Ag3Po2Cl2 (space group C2/m, #12) | r2SCAN+rVV10 | reflectance at 450 nm 35 % | reflectance at 550 nm 29 % | reflectance at 633 nm 27 % | reflectance at 650 nm 27 %
Sr3Mn2TaO9 (space group P-3m1, #164) | r2SCAN+U | CBM effective mass 0.99 mₑ
HgCdTe2(100) (P-4m2) [zincblende (110)] grown on CuInSe2(110) (I-42d) | r2SCAN+rVV10 with HSE06 band edges | valence-band offset (HgCdTe2 minus CuInSe2) -0.02 eV | conduction-band offset (HgCdTe2 minus CuInSe2) -0.33 eV
Mn2CrSbO6 (space group P2_1/c, #14), (001) facet, terminated by 2 O, with CrSb beneath, from the bulk band edges | HSE06 | valence band maximum below the vacuum level 6.37 eV